Simulation summary

Crystal	Space group	Case	Method	Calculated minimum direct band gap [eV]
tetragonal Rb2SeBr4	I4/mmm	-	optB88-vdW	1.678
tetragonal Ga2AsBi	I-42d	(110) face, 10.6 Å thick layer	DFT-HSE06	0.982